Calculated properties

Within r2SCAN+rVV10, monolayer BiTeCl stacked on monolayer InSe is found to have an E_b of 9.71 meV/Å² and an interface dipole Δ of 0.005 eV. monolayer ZrSeS stacked on monolayer PtTe2 was studied in r2SCAN+rVV10 (remark: unreliable, as it has next to no gap), where its E_b equals 14.53 meV/Å², its interlayer separation equals 3.483 Å and its interface dipole Δ equals 0.326 eV. Within r2SCAN+rVV10, MoTeS on MoSe2 is found to have an E_b of 17.6 meV/Å², an interlayer separation of 3.42 Å and an interface dipole Δ of 0.0907 eV.